Computed values

La2CuSbS5 [Cmc21] / DFT (r2SCAN) / ⟨V_Bader⟩(La) 21.1 Å3 / ⟨V_Bader⟩(Cu) 13.7 Å3 / ⟨V_Bader⟩(Sb) 22.0 Å3 / ⟨V_Bader⟩(S) 26.7 Å3
YAm6O12 [R-3] / DFT (r2SCAN) / ⟨V_Bader⟩(Y) 12.7 Å3 / ⟨V_Bader⟩(Am) 16.9 Å3 / ⟨V_Bader⟩(O) 13.8 Å3
Y2B5 [P21/c] / DFT (r2SCAN) / ⟨V_Bader⟩(Y) 16.1 Å3 / ⟨V_Bader⟩(B) 11.0 Å3
SrCa2CrF8 [Pmmm] / r²SCAN+U / ⟨V_Bader⟩(Sr) 15.8 Å3 / ⟨V_Bader⟩(Ca) 11.5 Å3 / ⟨V_Bader⟩(Cr) 10.6 Å3 / ⟨V_Bader⟩(F) 14.3 Å3